Ag₃PaCl₈ in C222; r²SCAN+rVV10; electron effective mass mn* (density of states): 28 m0; electron effective density of states (Nc) at 300 K: 3.7e+21 per cm³; splitting between the lowest and second-lowest conduction bands: 0.20 eV; hole effective mass: 1.7 m0; density of states effective mass of holes: 4.3 m0; effective density of states for holes at T = 300 K: 2.2e+20 per cm³
Rb₃Mn₂Cl₇ in I4/mmm; r²SCAN+U+rVV10; electron effective mass mn* (density of states): 5.2 m0; electron effective density of states (Nc) at 300 K: 3e+20 per cm³; energy offset of the next same-spin conduction band: 0.00 eV; hole effective mass: 6.2 m0; density of states effective mass of holes: 7.4 m0; effective density of states for holes at T = 300 K: 5e+20 per cm³
RbTlMn₂Br₈ in P3̄; r²SCAN+U+rVV10; electron effective mass mn* (density of states): 0.57 m0; electron effective density of states (Nc) at 300 K: 1.1e+19 per cm³; energy offset of the next same-spin conduction band: 0.19 eV; hole effective mass: 14 m0; density of states effective mass of holes: 9.3 m0; effective density of states for holes at T = 300 K: 7.1e+20 per cm³
CsRa₂Ni₂F₉ in R3m; r²SCAN+U; electron effective mass mn* (density of states): 14 m0; electron effective density of states (Nc) at 300 K: 1.4e+21 per cm³; energy offset of the next same-spin conduction band: 0.05 eV; spin splitting between the conduction band edges: 0.02 eV; hole effective mass: 49 m0; density of states effective mass of holes: 19 m0
BaSbO₂F in Cmcm; r²SCAN; electron effective mass mn* (density of states): 2.3 m0; electron effective density of states (Nc) at 300 K: 9e+19 per cm³; splitting between the lowest and second-lowest conduction bands: 1.10 eV; hole effective mass: 4.7 m0; density of states effective mass of holes: 8.0 m0; effective density of states for holes at T = 300 K: 5.6e+20 per cm³
LiTlGeF₆ in P312; r²SCAN; electron effective mass mn* (density of states): 2.0 m0; electron effective density of states (Nc) at 300 K: 7e+19 per cm³; splitting between the lowest and second-lowest conduction bands: 1.48 eV; hole effective mass: 1.5 m0; density of states effective mass of holes: 2.3 m0; effective density of states for holes at T = 300 K: 9e+19 per cm³
Ge(N₂H₆)F₆·H₂O in Pnma; r²SCAN+rVV10; electron effective mass mn* (density of states): 0.78 m0; electron effective density of states (Nc) at 300 K: 1.7e+19 per cm³; splitting between the lowest and second-lowest conduction bands: 1.09 eV; hole effective mass: 5.5 m0; density of states effective mass of holes: 10 m0; effective density of states for holes at T = 300 K: 8.1e+20 per cm³
CuFeBr4 in I-4; r²SCAN+U+rVV10; electron effective mass mn* (density of states): 8.3 m0; electron effective density of states (Nc) at 300 K: 6e+20 per cm³; energy offset of the next same-spin conduction band: 0.03 eV; hole effective mass: 6.3 m0; density of states effective mass of holes: 8.3 m0; effective density of states for holes at T = 300 K: 6e+20 per cm³
Li₂CrO₄·2H₂O in P2₁2₁2₁; r²SCAN; electron effective mass mn* (density of states): 16 m0; electron effective density of states (Nc) at 300 K: 1.6e+21 per cm³; splitting between the lowest and second-lowest conduction bands: 0.00 eV; hole effective mass: 34 m0; density of states effective mass of holes: 22 m0; effective density of states for holes at T = 300 K: 2.6e+21 per cm³
C12H9ClMnN8 in P-1; r²SCAN+rVV10; electron effective mass mn* (density of states): 7.4 m0; electron effective density of states (Nc) at 300 K: 5e+20 per cm³; energy offset of the next same-spin conduction band: 0.00 eV; density of states effective mass of holes: 16 m0; effective density of states for holes at T = 300 K: 1.6e+21 per cm³; VB1–VB2 splitting in the spin channel of the VBM: 0.00 eV
C₁₃H₁₁Br₂NO in P1̄; r²SCAN+rVV10; electron effective mass mn* (density of states): 6.0 m0; electron effective density of states (Nc) at 300 K: 3.7e+20 per cm³; splitting between the lowest and second-lowest conduction bands: 0.37 eV; hole effective mass: 5.7 m0; density of states effective mass of holes: 5.3 m0; effective density of states for holes at T = 300 K: 3.1e+20 per cm³
CsKCd2Sb2 in P-3m1; r²SCAN+rVV10; electron effective mass mn* (density of states): 0.11 m0; electron effective density of states (Nc) at 300 K: 8.6e+17 per cm³; splitting between the lowest and second-lowest conduction bands: 0.11 eV; hole effective mass: 0.33 m0; density of states effective mass of holes: 0.82 m0; effective density of states for holes at T = 300 K: 1.9e+19 per cm³
Rb₂LiNbSe₄ in Fddd; r²SCAN+rVV10; electron effective mass mn* (density of states): 2.1 m0; electron effective density of states (Nc) at 300 K: 7.4e+19 per cm³; splitting between the lowest and second-lowest conduction bands: 0.00 eV; hole effective mass: 1.6 m0; density of states effective mass of holes: 3.0 m0; effective density of states for holes at T = 300 K: 1.3e+20 per cm³
VP₄O₁₂ in Pbcn; r²SCAN+U; electron effective mass mn* (density of states): 9.7 m0; electron effective density of states (Nc) at 300 K: 7.6e+20 per cm³; energy offset of the next same-spin conduction band: 0.00 eV; spin splitting between the conduction band edges: 0.78 eV; hole effective mass: 13 m0; density of states effective mass of holes: 6.7 m0
Cs₂Tl₄O₇ in P3̄1m; r²SCAN; electron effective mass mn* (density of states): 0.17 m0; electron effective density of states (Nc) at 300 K: 1.8e+18 per cm³; splitting between the lowest and second-lowest conduction bands: 3.01 eV; hole effective mass: 2.8 m0; density of states effective mass of holes: 7.7 m0; effective density of states for holes at T = 300 K: 5.4e+20 per cm³
CsKLi2Te2 in P4mm; r²SCAN+rVV10; electron effective mass mn* (density of states): 0.29 m0; electron effective density of states (Nc) at 300 K: 4e+18 per cm³; splitting between the lowest and second-lowest conduction bands: 0.32 eV; hole effective mass: 1.1 m0; density of states effective mass of holes: 2.2 m0; effective density of states for holes at T = 300 K: 8.4e+19 per cm³
BaZn₂V₂O₈ in R3̄; r²SCAN; electron effective mass mn* (density of states): 17 m0; electron effective density of states (Nc) at 300 K: 1.7e+21 per cm³; splitting between the lowest and second-lowest conduction bands: 0.02 eV; hole effective mass: 2.8 m0; density of states effective mass of holes: 7.4 m0; effective density of states for holes at T = 300 K: 5e+20 per cm³
Nd₂W₂O₇(TeO₃)₂ in P1̄; r²SCAN; electron effective mass mn* (density of states): 5.3 m0; electron effective density of states (Nc) at 300 K: 3e+20 per cm³; splitting between the lowest and second-lowest conduction bands: 0.09 eV; hole effective mass: 4.7 m0; density of states effective mass of holes: 5.2 m0; effective density of states for holes at T = 300 K: 3e+20 per cm³
K₂MgBeP₂ in Ibam; r²SCAN+rVV10; electron effective mass mn* (density of states): 0.53 m0; electron effective density of states (Nc) at 300 K: 9.7e+18 per cm³; splitting between the lowest and second-lowest conduction bands: 0.30 eV; hole effective mass: 0.84 m0; density of states effective mass of holes: 1.9 m0; effective density of states for holes at T = 300 K: 6.7e+19 per cm³
ordered AlSb₀.₅As₀.₅ in P4̄m2; r²SCAN+rVV10; electron effective mass mn* (density of states): 0.21 m0; electron effective density of states (Nc) at 300 K: 2.4e+18 per cm³; splitting between the lowest and second-lowest conduction bands: 0.87 eV; hole effective mass: 0.37 m0; density of states effective mass of holes: 1.1 m0; effective density of states for holes at T = 300 K: 2.8e+19 per cm³
Cs₅P₂I in I4/mcm; r²SCAN+rVV10; electron effective mass mn* (density of states): 1.3 m0; electron effective density of states (Nc) at 300 K: 3.6e+19 per cm³; splitting between the lowest and second-lowest conduction bands: 0.25 eV; hole effective mass: 0.81 m0; density of states effective mass of holes: 2.6 m0; effective density of states for holes at T = 300 K: 1.1e+20 per cm³
BaIn₂As₂O₇ in R32; r²SCAN; electron effective mass mn* (density of states): 1.3 m0; electron effective density of states (Nc) at 300 K: 3.5e+19 per cm³; splitting between the lowest and second-lowest conduction bands: 0.95 eV; hole effective mass: 5.3 m0; density of states effective mass of holes: 13 m0; effective density of states for holes at T = 300 K: 1.2e+21 per cm³
NaPb₂AcSe₄ in I4/mmm; r²SCAN+rVV10; electron effective mass mn* (density of states): 0.36 m0; electron effective density of states (Nc) at 300 K: 5.3e+18 per cm³; splitting between the lowest and second-lowest conduction bands: 0.28 eV; hole effective mass: 0.18 m0; density of states effective mass of holes: 0.28 m0; effective density of states for holes at T = 300 K: 3.7e+18 per cm³
olivine lithium cobalt(II) phosphate; r²SCAN+U; electron effective mass mn* (density of states): 15 m0; electron effective density of states (Nc) at 300 K: 1.5e+21 per cm³; energy offset of the next same-spin conduction band: 0.00 eV; hole effective mass: 3.8 m0; density of states effective mass of holes: 4.5 m0; effective density of states for holes at T = 300 K: 2.4e+20 per cm³
wurtzite-stannite copper cadmium tin sulphide; r²SCAN; electron effective mass mn* (density of states): 0.096 m0; electron effective density of states (Nc) at 300 K: 7.4e+17 per cm³; splitting between the lowest and second-lowest conduction bands: 0.69 eV; hole effective mass: 1.3 m0; density of states effective mass of holes: 1.8 m0; effective density of states for holes at T = 300 K: 6e+19 per cm³
KYGeS4 in P21; r²SCAN+rVV10; electron effective mass mn* (density of states): 2.9 m0; electron effective density of states (Nc) at 300 K: 1.3e+20 per cm³; splitting between the lowest and second-lowest conduction bands: 0.29 eV; hole effective mass: 0.92 m0; density of states effective mass of holes: 2.0 m0; effective density of states for holes at T = 300 K: 7.4e+19 per cm³
manganese tris(metaphosphate) in P2₁2₁2₁; r²SCAN+U; electron effective mass mn* (density of states): 18 m0; electron effective density of states (Nc) at 300 K: 2e+21 per cm³; energy offset of the next same-spin conduction band: 0.00 eV; hole effective mass: 7.9 m0; density of states effective mass of holes: 7.1 m0; effective density of states for holes at T = 300 K: 4.7e+20 per cm³
NiCoSnF₆ in P312; r²SCAN+U; electron effective mass mn* (density of states): 37 m0; electron effective density of states (Nc) at 300 K: 5.6e+21 per cm³; energy offset of the next same-spin conduction band: 0.19 eV; hole effective mass: 1.6 m0; density of states effective mass of holes: 2.4 m0; effective density of states for holes at T = 300 K: 9.3e+19 per cm³
ZnCr₂PaO₈ in F222; r²SCAN+U; electron effective mass mn* (density of states): 10 m0; electron effective density of states (Nc) at 300 K: 8e+20 per cm³; energy offset of the next same-spin conduction band: 0.50 eV; spin splitting between the conduction band edges: 0.80 eV; hole effective mass: 4.4 m0; density of states effective mass of holes: 9.4 m0
C₁₂H₂₀MnN₆O₈S₂ in C2/m; r²SCAN+rVV10; electron effective mass mn* (density of states): 3.8 m0; electron effective density of states (Nc) at 300 K: 1.9e+20 per cm³; energy offset of the next same-spin conduction band: 0.13 eV; spin splitting between the conduction band edges: 0.01 eV; hole effective mass: 14 m0; density of states effective mass of holes: 8.6 m0
Cs₂PbFeCl₆ in Immm; r²SCAN+U+rVV10; electron effective mass mn* (density of states): 2.9 m0; electron effective density of states (Nc) at 300 K: 1.2e+20 per cm³; energy offset of the next same-spin conduction band: 0.17 eV; hole effective mass: 22 m0; density of states effective mass of holes: 9.4 m0; effective density of states for holes at T = 300 K: 7.3e+20 per cm³
Tl₂SnCl₅F in I4mm; r²SCAN+rVV10; electron effective mass mn* (density of states): 0.51 m0; electron effective density of states (Nc) at 300 K: 9.2e+18 per cm³; splitting between the lowest and second-lowest conduction bands: 3.41 eV; hole effective mass: 0.84 m0; density of states effective mass of holes: 0.86 m0; effective density of states for holes at T = 300 K: 2e+19 per cm³